{"formula": "NaCrV2O7", "sg": "C2", "xc": "r2SCAN+U", "mean Bader atomic volume of sodium [Å^3]": 8.3, "mean Bader atomic volume of chromium [Å^3]": 7.8, "mean Bader atomic volume of vanadium [Å^3]": 7.4, "mean Bader atomic volume of oxygen [Å^3]": 15.1}